formula, space group, method, result
Cu3SbTe4, I-42m, DFT (r2SCAN), r2SCAN BTE mean free path Λ_50 at 50% thermal conductivity accumulation at 300 K 73.4 nm; relative weight of four-phonon processes in the scattering of heat-conducting phonons at 300 K (r2SCAN Boltzmann transport) 15.6 %
La3Ru3Ga, Cmcm, DFT (r2SCAN), Fermi-level density of states 0.60 per eV per atom